First-principles data

With r2SCAN meta-GGA, we obtain for Mg2V3O8 (C2/m) a conventional cell volume (26 atoms) of 267.5 Å³ and a volume per atom of 10.29 Å³.

With DFT (PBEsol), we obtain for FeRhAl2 (P4/mmm) a unit cell volume (4 atoms) of 49.09 Å³ and a volume per atom of 12.27 Å³.

Calculations on Cu2Pt2NiAl5 (Amm2) with r2SCAN meta-GGA yield a unit-cell volume (Z = 2) of 267.4 Å³.

Calculations on beta-SiC with rev-vdW-DF2 yield a cell volume (8 atoms) of 83.72 Å³.

Calculations on TaCo2 (Fd-3m) with optB86b-vdW yield a cell volume V (Z = 8) of 297.2 Å³ and a volume per atom of 12.38 Å³.

Calculations on Cs3KNa4Se4 (P-43m) with PET-OMAD-S (machine-learned potential) yield a unit cell volume (12 atoms) of 442.8 Å³.

With DFT (PBEsol), we obtain for Ni3O (P6322) a volume of the unit cell of 79.40 Å³, a number of formula units Z of 2 and a volume per atom of 9.925 Å³.

Calculations on La2Pt3P (Fmmm) with r2SCAN meta-GGA yield a cell volume of 1061 Å³ and a number of atoms in the cell of 48.

Calculations on rock-salt InSe with DFT (PBE) yield a unit cell volume (Z = 4) of 208.1 Å³.

With r2SCAN+rVV10, we obtain for Na2HfSi2O7 (P-1) a unit cell volume (24 atoms) of 290.6 Å³.

With r2SCAN meta-GGA, we obtain for Ga2C (P21/m) a volume of the conventional unit cell (Z = 16) of 826.6 Å³ and a volume per atom of 17.22 Å³.

With r2SCAN+D3(BJ)-ATM, we obtain for Sr4Zn2SbAsBi2 (Cm) a volume of the unit cell (20 atoms) of 637.3 Å³ and a volume per atom of 31.86 Å³.

With PBE0, we obtain for Ba4CaCuSi8B4O28 (Fmm2) a cell volume (Z = 4) of 2429 Å³.

Calculations on KBiZrTiO6 (Cm) with MACE-MPA-0 (machine-learned potential) yield a conventional cell volume of 355.7 Å³ and a number of formula units Z of 2.

With DFT (PBE), we obtain for ZrSiO4 (Cmmm) a cell volume of 126.8 Å³ and a number of formula units Z of 2.

With r2SCAN+rVV10, we obtain for PtSe (R-3m) a volume of the unit cell (hexagonal axes, 12 atoms) of 235.8 Å³.